At the DFT (r2SCAN) level, ZnSn4 (space group I4/mmm) shows a nearest-neighbour Zn–Sn distance of 2.87 Å.
According to DFT (r2SCAN), Co3NiSi4 (space group R3) has a nearest-neighbour Co–Si distance of 2.29 Å and a nearest-neighbour Ni–Si distance of 2.33 Å.
At the DFT (r2SCAN) level, Mg3Pt2Zn (space group Cmmm) shows a nearest-neighbour Mg–Pt distance of 2.70 Å and a nearest-neighbour Mg–Zn distance of 2.75 Å.
At the r2SCAN+U level, Tl2MnF5 (space group P4/mmm) shows a nearest-neighbour Mn–F distance of 1.86 Å and a nearest-neighbour Tl–F distance of 2.98 Å.
According to r2SCAN+rVV10, RbK2AcCl6 (space group P21/c) has a nearest-neighbour Ac–Cl distance of 2.86 Å, a nearest-neighbour K–Cl distance of 3.10 Å and a nearest-neighbour Rb–Cl distance of 3.12 Å.
At the r2SCAN+rVV10 level, Ba2InBi2 (space group P4/mbm) shows a NN Bi–Bi separation of 3.04 Å, a nearest-neighbour In–Bi distance of 3.45 Å and a nearest-neighbour Ba–Bi distance of 3.52 Å.
At the DFT (r2SCAN) level, Nb6MnGa2 (space group P-62m) shows a nearest-neighbour Nb–Mn distance of 2.49 Å and a nearest-neighbour Nb–Ga distance of 2.74 Å.
At the r2SCAN+rVV10 level, K4NdEr3Se8 (space group R-3m) shows a nearest-neighbour Er–Se distance of 2.85 Å, a nearest-neighbour Nd–Se distance of 2.94 Å and a nearest-neighbour K–Se distance of 3.21 Å.